{"formula": "cubic Nb1 Sn1", "sg": "P213, No. 198", "xc": "r2SCAN", "Nb 4d orbital occupancy per atom": 4.4, "Nb 4d-band center vs. EF (occupied states) [eV]": -1.85, "Sn 5s orbital occupancy per atom": 1.3, "Sn 5s-band center vs. EF (occupied states) [eV]": -7.65, "Sn 5p orbital occupancy per atom": 2.7, "Sn 5p-band center vs. EF (occupied states) [eV]": -2.91}
{"formula": "monoclinic ordered BaCaCdAs0.5P0.5Bi", "sg": "Cm, No. 8", "xc": "MACE-MPA-0+D3(BJ) (machine-learned potential)", "cell volume per atom [A^3/atom]": 30.1}
{"formula": "rhombohedral Ca1 Cu4 Sb2", "sg": "R-3m, No. 166", "xc": "r2SCAN", "heat of formation [eV atom⁻¹]": -0.28}
{"formula": "tetragonal Ba1 La1 O5 Ti2", "sg": "P4/mmm, No. 123", "xc": "r2SCAN+U", "logarithmic derivative of the magnetic moment with respect to volume": 2.32, "bulk modulus [GPa]": 150}
{"formula": "orthorhombic Ag5 S4 Sb1", "sg": "Cmc21, No. 36", "xc": "r2SCAN", "mean energy of the filled sulfur 3p states measured from the valence band edge [eV]": -3.27}
{"formula": "orthorhombic ordered Ba0.25Sr0.625Ca0.125", "sg": "Pbam, No. 55", "xc": "r2SCAN", "Vzz(Ba) [×10²¹ V/m²]": 1.83, "electric field gradient asymmetry η at the barium nucleus": 0.48, "Ba quadrupolar coupling constant CQ (absolute value) [MHz]": 10.4, "Ba NQR frequency ν_NQR (highest line) [MHz]": 5.42, "Vzz(Ca) [×10²¹ V/m²]": -0.64, "electric field gradient asymmetry η at the calcium nucleus": 0.52}
{"formula": "zinc silicate-II", "case": "Co_Zn defect", "xc": "r2SCAN with HSE06 band edges", "ZPL energy for electron capture by the +1 charge state [eV]": 2.93, "relaxation energy for electron capture in charge state +1 [eV]": 0.84, "average vibrational quantum for electron capture by a centre of charge +1 [meV]": 88, "lower bound on the Huang–Rhys factor S for electron capture in charge state +1": 9.6, "classical nonradiative multiphonon (NMP) barrier for electron capture in charge state +1 [eV]": 1.29, "emission peak energy for radiative electron capture in charge state +1 [eV]": 2.09}
{"formula": "bixbyite indium oxide", "sg": "Ia-3, No. 206", "xc": "HSE06", "calculated smallest direct gap [eV]": 2.63, "experiment": "band gap = 2.8 eV (cubic, direct)"}
{"formula": "monoclinic Al7 Bi4 Co1 O18", "sg": "P2, No. 3", "xc": "r2SCAN+U shifted to the HSE06 gap", "refractive index n along [010] at λ = 589 nm": 2.04, "589 nm refractive index for polarization 24° off the c-axis": 2.05, "589 nm refractive index along an indicatrix axis inclined at 24° to a": 2.06}
{"formula": "monoclinic Al7 N1 O9", "sg": "C2/m, No. 12", "xc": "HSE06", "calculated band gap [eV]": 6.26}
{"formula": "orthorhombic Ba1 Mg1 Si1", "sg": "Pnma, No. 62", "xc": "r2SCAN", "bulk modulus K [GPa]": 34}
{"formula": "trigonal F6 Ge1 Li1 Na1", "sg": "P312, No. 149", "xc": "HSE06", "calculated smallest direct gap [eV]": 9.04, "calculated electronic band gap Eg with SOC included [eV]": 8.89}
{"formula": "LaAg3Al2", "sg": "P6/mmm", "case": "(0001) surface, ending in half a plane of Ag over LaAl2", "xc": "r2SCAN", "vacuum work function [eV]": 3.77}
{"formula": "monoclinic ordered Sb2Se0.5Te2.5", "sg": "C2/m, No. 12", "xc": "PET-OMat-S (machine-learned potential)", "lowest q = 0 optical phonon frequency ν_opt (minus sign if imaginary) [cm^-1]": -49.18}
{"formula": "YFeO3(100) on a rhombohedral LaAlO3(11-20) substrate", "xc": "r2SCAN+rVV10", "interfacial work of separation [J m⁻²]": 3.15, "smallest cross-interface atomic separation [Å]": 1.92, "interface dipole barrier [eV]": 0.0710}
{"formula": "rhombohedral ordered In0.75Ga0.25P", "sg": "R-3m, No. 166", "xc": "HSE06", "remark": "doubtful", "density of states N(E) averaged over approximately EF ± 0.2 eV [states/eV per atom]": 0.367}